Calculated properties

* C1 Ge1 Si2 (space group Cm, monoclinic): PBEsol unit-cell volume (Z = 4) 240.8 Å³
* B6 In1 Sb7 (space group R3, rhombohedral): SevenNet-0+D3(BJ) (machine-learned potential) unit-cell volume (hexagonal axes, 42 atoms) 815.2 Å³
* intermetallic Y3Sn4 (space group Cmcm, orthorhombic): SG4 unit-cell volume 740.2 Å³, number of formula units Z 4
* lithium copper fluoride LiCu2F4 (space group Fd-3m, cubic): r²SCAN unit-cell volume 631.2 Å³, number of formula units Z 8
* Heusler Co2MnGe: revPBE unit-cell volume 191.8 Å³, number of formula units Z 4
* I2 Te2 Th1 (space group C2/m, monoclinic): r²SCAN+D4 unit-cell volume 819.6 Å³, number of formula units Z 4
* double perovskite Ba2ZnMoO6: r²SCAN unit-cell volume (40 atoms) 534.9 Å³
* intermetallic LaGa3 (space group C2/m, monoclinic): PET-OMAD-S (machine-learned potential) unit-cell volume (Z = 4) 334.0 Å³
* intermetallic TaCo2 (space group Fd-3m, cubic): EAM (force field) unit-cell volume (Z = 8) 312.6 Å³
* Sn5BiSb4 (space group I4/mmm): r²SCAN unit-cell volume 587.5 Å³, number of formula units Z 2
* intermetallic AcAgBi2 (space group P4/nmm, tetragonal): r²SCAN+rVV10 unit-cell volume 240.0 Å³, number of atoms in the cell 8
* As1 Ge1 Ru2 Y1 (space group I4mm, tetragonal): SG4 unit-cell volume 171.7 Å³, number of atoms in the cell 10
* barium tin tungsten oxide BaSnWO6 (space group P312, trigonal): HSE06 unit-cell volume (Z = 1) 141.8 Å³
* intermetallic Cu3Ru3Nb2 (space group P-3m1, trigonal): r²SCAN unit-cell volume (Z = 2) 225.1 Å³
* intermetallic HfIn (space group P4/mmm, tetragonal): r²SCAN unit-cell volume 42.68 Å³, number of atoms in the cell 2, volume per atom 21.34 Å³
* magnesium iridium aluminum phosphide Mg2Ir5AlP2 (space group P4/mbm, tetragonal): r²SCAN unit-cell volume 290.8 Å³, number of formula units Z 2
* B1 potassium iodide: r²SCAN unit-cell volume 357.1 Å³, number of atoms in the cell 8
* Na3I2Br (space group I4/mmm): r²SCAN+rVV10 unit-cell volume 366.4 Å³, number of formula units Z 2, volume per atom 30.53 Å³
* intermetallic ZrRuRhGa (space group F-43m, cubic): WC unit-cell volume 243.8 Å³, number of atoms in the cell 16
* PbCd5S6 (space group R3): SevenNet-0 (machine-learned potential) unit-cell volume (hexagonal axes) 995.2 Å³, number of formula units Z 3
* ordered Ge0.25Sn0.75O (space group Amm2, orthorhombic): r²SCAN+rVV10 unit-cell volume (16 atoms) 261.8 Å³
* Li1 Na1 O6 Te1 Th1 (space group P21, monoclinic): r²SCAN unit-cell volume (Z = 2) 246.8 Å³
* magnesium scandium zirconium sulfide MgScZrS4 (space group Imma, orthorhombic): r²SCAN unit-cell volume 605.6 Å³, number of formula units Z 4
* technetium phosphide TcP3 (space group Pnma, orthorhombic): r²SCAN+rVV10 unit-cell volume 245.0 Å³, number of atoms in the cell 16
* C1 Si4 Sn1 (space group P3m1, trigonal): r²SCAN+rVV10 unit-cell volume (12 atoms) 217.0 Å³
* intermetallic Ru2Al3 (space group I4/mmm, tetragonal): SevenNet-l3i5 (machine-learned potential) unit-cell volume 138.1 Å³, number of formula units Z 2
* Mg2 P1 Rb2 Sb1 (space group P4mm, tetragonal): AM05 unit-cell volume 183.0 Å³, number of formula units Z 1, volume per atom 30.49 Å³
* intermetallic HfAuZn2 (space group Fm-3m, cubic): rSCAN unit-cell volume (16 atoms) 260.0 Å³, volume per atom 16.25 Å³
* CaZr2N3 (space group P-3m1): PBEsol unit-cell volume 75.18 Å³, number of atoms in the cell 6, volume per atom 12.53 Å³
* Al1 As1 Ga1 Sb1 (space group R3m, rhombohedral): PBE unit-cell volume (hexagonal axes) 324.5 Å³, number of formula units Z 3
* ordered Cs1.5Li1.5Sb0.5As0.5 (space group R3m, rhombohedral): r²SCAN unit-cell volume (hexagonal axes) 891.6 Å³, number of atoms in the cell 24, volume per atom 37.15 Å³
* barium indium oxide Ba4InO (space group I41/a, tetragonal): r²SCAN unit-cell volume (24 atoms) 1068 Å³, volume per atom 44.51 Å³